Computed values

BaCa2MgSi2O8 in P-3 / r2SCAN / total spin moment per formula unit: 0.00 μB
Ti-Co-Al compound Ti3Co2Al in P4/mmm / r2SCAN / total spin moment per formula unit: 1.70 μB
samarium chromium cobalt silicide SmCrCoSi2 in P4/nmm / r2SCAN (remark: 4f moments left out) / total spin moment per formula unit: 0.00 μB
Sr-Ni-Pd-Cu compound Sr4NiPdCu2 in P-6m2 / r2SCAN / total spin moment per formula unit: 0.00 μB
yttrium palladium silicide YPdSi in Pnma / r2SCAN / total spin moment per formula unit: 0.00 μB
SiP in C2/m / HSE06 / total spin moment per formula unit: 0.00 μB
MnPS3 in C2/m / LDA (remark: not the ground state) / total spin moment per formula unit: 4.93 μB
Rb2TcOF4 in P4/mmm / r2SCAN / total spin moment per formula unit: 0.00 μB
Sc3CoPt in P-1 / r2SCAN / total spin moment per formula unit: 0.00 μB
Y-Ir-Ga compound Y3Ir4Ga4 in Immm / PBE / total spin moment per formula unit: 0.00 μB
Zr-V compound ZrV in Pm-3m / PBEsol (remark: other calculations of this phase find no net moment) / total spin moment per formula unit: 2.16 μB
NaCl-type LaTe / r2SCAN / total spin moment per formula unit: 0.00 μB
lithium silver selenide LiAgSe in P1 / r2SCAN / total spin moment per formula unit: 0.00 μB
FeZr6Br14 in Cmce / r²SCAN+rVV10 / total spin moment per formula unit: 0.00 μB
potassium manganese fluoride K3MnF5 in P4/mbm / r2SCAN (remark: another spin order may be lower) / total spin moment per formula unit: 5.00 μB
tin tungsten oxide Sn3WO6 in R-3 / HSE06 / total spin moment per formula unit: 0.00 μB